{"compound": "Zr2Fe2Li4O9", "space_group": "Cmmm", "system": "compare: mixture", "method": "DFT (PBEsol)", "PBEsol equilibrium volume [Å³ per atom]": 10.81, "formation energy calculated with the PBEsol functional [eV atom⁻¹]": -2.329, "highest PBEsol on-site magnetic moment [Bohr magnetons]": 3.51}
{"compound": "Mn6Y2O9", "space_group": "P-31m", "system": "double counting: following, kelvin: 600", "method": "PBEsol+DMFT at 600 K, paramagnetic", "paramagnetic DFT+DMFT gap [eV]": 3.7, "max. long-lived local moment mz (DMFT, PM phase) [Bohr magnetons]": 4.8, "maximum root-mean-square z component of the instantaneous local moment in DMFT [Bohr magnetons]": 4.86}
{"compound": "ZnKSb", "space_group": "P63/mmc", "method": "r²SCAN+rVV10", "magnetic moment per atom [μB/atom]": 0.00}
{"compound": "CsMgP", "space_group": "P4/nmm", "method": "r²SCAN+rVV10", "mean atomic volume [Å³ per atom]": 28.4}
{"compound": "HfNbN2", "space_group": "P-6m2", "method": "DFT (r2SCAN)", "single-crystal elastic constant C13 [GPa]": 149.0, "single-crystal elastic constant C33 [GPa]": 609.7, "single-crystal elastic constant C44 [GPa]": 141.2, "ħω_p (directional average) [eV]": 4.282, "basal-plane Drude plasma energy ħω_p [eV]": 3.584, "free-carrier plasma energy in the c direction [eV]": 5.415}
{"compound": "SnSi5", "space_group": "I-4m2", "method": "SCAN", "hole effective mass (harmonic mean over directions) [m₀]": 0.197}
{"compound": "AlB3N4", "space_group": "P-43m", "method": "WC", "hole effective mass (harmonic mean over directions) [m₀]": 0.658}
{"compound": "InNaO2", "space_group": "R-3m", "method": "SevenNet-l3i5 (machine-learned potential)", "mean atomic volume [Å³ per atom]": 12.9}
{"compound": "In2SbBr", "space_group": "Cm", "method": "PBE+D3(BJ)", "heat of formation [eV atom⁻¹]": -0.24}
{"compound": "MoTaMn2O6", "space_group": "P21/c", "method": "r²SCAN+U", "mass density [g/cm3]": 7.06, "ΔE vs. competing phases [meV per atom]": 12}
{"compound": "HgAl2Te4", "space_group": "I-4", "method": "DD-r²SCANH with spin-orbit coupling", "DD-r2SCANH minimum direct gap minus fundamental gap [eV]": 0.03}
{"compound": "OsNF5", "space_group": "P-1", "method": "DFT (r2SCAN)", "heat of formation [eV atom⁻¹]": -1.59}